First-principles data

BaHTe (#160)
functional: r²SCAN+rVV10 shifted to the HSE06 gap
zero-frequency electronic refractive index: 2.36
high-frequency relative permittivity: 5.56
589 nm refractive index: 2.55
double refraction at long wavelengths: 0.065
double refraction for 589 nm light: 0.088
Abbe number: 8.7